According to DFT (r2SCAN), Ru₂LaSiAs (I4mm, #107) has a lowest zone-center optical phonon frequency (negative if imaginary) of 114.6 cm^-1.

According to SevenNet-l3i5 (machine-learned potential), AlSrF₆ (Fm-3m, #225) (using the CaAlF₆ cell parameters) has a lowest zone-center optical phonon frequency (negative if imaginary) of -109.7 cm^-1.

At the PBEsol+D3(BJ) level, ordered Ga₀.₂₅Al₀.₇₅As₀.₂₅Sb₀.₇₅ (P3m1, #156) (uniaxial strain ∥ [0001]: +2.4%, transverse dimensions constant) shows a lowest zone-center optical phonon frequency (negative if imaginary) of 40.11 cm^-1.

At the DFT (r2SCAN) level, ordered Sr₂Cd₀.₅Hg₀.₅As₂ (Cm, #8) shows a lowest zone-center optical phonon frequency (negative if imaginary) of 46.28 cm^-1.

According to rVV10, Ge₃InGaTe₆ (R3m, #160) has a lowest zone-center optical phonon frequency (negative if imaginary) of 21.10 cm^-1.

According to DFT (r2SCAN), Au₂Ca₂SeTeF₂ (P4mm, #99) has a lowest zone-center optical phonon frequency (negative if imaginary) of -66.72 cm^-1.

According to MACE-MPA-0 (machine-learned potential), Ni₇Ge (Fm-3m, #225) has a lowest zone-center optical phonon frequency (negative if imaginary) of 104.7 cm^-1.

At the rVV10 level, mitrofanovite Pt₃Te₄ shows a lowest zone-center optical phonon frequency (negative if imaginary) of 31.39 cm^-1.

According to DFT (r2SCAN), cubic titanium trialuminide ([110] axis strained uniaxially by -0.5%) has a lowest zone-center optical phonon frequency (negative if imaginary) of 271.4 cm^-1.

At the DFT (PBEsol) level, CaSbO₂Cl (P2₁/m, #11) (+2% isotropic strain within the (001) plane) shows a lowest zone-center optical phonon frequency (negative if imaginary) of 76.77 cm^-1, an average high-frequency dielectric constant of 3.977 and a static refractive index n(0) averaged over directions of 1.994.

According to rVV10, In₂AsPSe₈ (P1, #1) has a lowest zone-center optical phonon frequency (negative if imaginary) of 34.32 cm^-1.

At the DFT (r2SCAN) level, Rb2MgGeTe4 (I-42m) (-1.6% biaxial strain in the (100) plane) shows a lowest zone-center optical phonon frequency (negative if imaginary) of 46.49 cm^-1.

At the DFT (r2SCAN) level, Gd2S3-type Y2O3 (Pnma) shows a lowest zone-center optical phonon frequency (negative if imaginary) of 72.33 cm^-1, an average high-frequency dielectric constant of 4.393 and a static refractive index n(0) averaged over directions of 2.096. Measurements on Y2O3 (Ia-3) find an electronic permittivity of 3.64 and a refractive index of 1.892 (n_infinity, electronic long-wavelength limit).

According to hybrid DFT (HSE06), AgSrO₂ (P4/mmm, #123) ([001] axis strained uniaxially by -0.8%) has a lowest zone-center optical phonon frequency (negative if imaginary) of 102.8 cm^-1.

At the DFT (PBEsol) level, indium antimonide-IV (Cmcm, #63) ([100] axis strained uniaxially by +2.4%) shows a lowest zone-center optical phonon frequency (negative if imaginary) of 17.19 cm^-1.

According to PET-OMat-S (machine-learned potential), vacancy-ordered double perovskite cesium hafnium chloride has a lowest zone-center optical phonon frequency (negative if imaginary) of 35.09 cm^-1.

According to hybrid DFT (HSE06), BaCaSe2 (P63/mmc) has a lowest zone-center optical phonon frequency (negative if imaginary) of 51.85 cm^-1.

According to r2SCAN+D3(BJ), Nb₂Se (P4/nmm, #129) has a lowest zone-center optical phonon frequency (negative if imaginary) of 53.20 cm^-1.

At the DFT (PBEsol) level, PbCdF₆ (R-3, #148) (-1.5% isotropic strain within the (0001) plane) shows a lowest zone-center optical phonon frequency (negative if imaginary) of 91.41 cm^-1.

According to PET-OMat-S (machine-learned potential), Ga₃Pd (Cmcm, #63) has a lowest zone-center optical phonon frequency (negative if imaginary) of 16.14 cm^-1.

At the PET-OMAD-S (machine-learned potential) level, RuNb₂ (I4/mmm, #139) shows a lowest zone-center optical phonon frequency (negative if imaginary) of 147.0 cm^-1.

According to SevenNet-l3i5 (machine-learned potential), LaLuO₂ (R-3m, #166) has a lowest zone-center optical phonon frequency (negative if imaginary) of 54.69 cm^-1.

At the DFT (PBEsol) level, YLiRb₂F₆ (Fm-3m, #225) shows a lowest zone-center optical phonon frequency (negative if imaginary) of 61.95 cm^-1.

At the DFT (PBEsol) level, CoKO₂ (P4/nmm, #129) (+1% isotropic strain within the (001) plane) (remark: not the ground state) shows a lowest zone-center optical phonon frequency (negative if imaginary) of 96.14 cm^-1.

According to EAM (force field), Co2Pt2NiAl (P4mm) (remark: doubtful: it relaxed to a cell whose proportions differ from the given one's by over 8%) has a lowest zone-center optical phonon frequency (negative if imaginary) of 61.40 cm^-1.

According to EAM (force field), Pd₂WTi₃ (Cmmm, #65) (remark: doubtful: it relaxed to a cell whose proportions differ from the given one's by over 8%) has a lowest zone-center optical phonon frequency (negative if imaginary) of 38.94 cm^-1.

At the hybrid DFT (HSE06) level, CdLa₂O₂ (I4/mmm, #139) (using the La₂ZnO₂ cell parameters) shows a lowest zone-center optical phonon frequency (negative if imaginary) of 59.34 cm^-1.

At the DFT (PBEsol) level, RhAg₂KF₆ (R-3, #148) shows a lowest zone-center optical phonon frequency (negative if imaginary) of 54.74 cm^-1, an average high-frequency dielectric constant of 3.166, a static refractive index n(0) averaged over directions of 1.779 and a birefringence (ne − no) of -0.022.

At the DFT (PBEsol) level, Pt₃BaP (P4mm, #99) shows a lowest zone-center optical phonon frequency (negative if imaginary) of 77.33 cm^-1.

At the DFT (PBEsol) level, Cd₃SnSSe₃ (R3m, #160) (at a pressure of 1 GPa) shows a lowest zone-center optical phonon frequency (negative if imaginary) of 52.14 cm^-1.

According to DFT (PBEsol), thorium nitride fluoride (R-3m, #166) (+1.5% isotropic strain within the (0001) plane) has a lowest zone-center optical phonon frequency (negative if imaginary) of 98.42 cm^-1.

According to DFT (PBEsol), tetragonal strontium molybdate (+1.5% isotropic strain within the (001) plane) has a lowest zone-center optical phonon frequency (negative if imaginary) of 95.86 cm^-1, an average high-frequency dielectric constant of 3.707, a static refractive index n(0) averaged over directions of 1.925 and a birefringence (ne − no) of 0.003. In experiments on unstrained SrMoO4 (scheelite, I41/a), the refractive index is 1.94 (single crystal).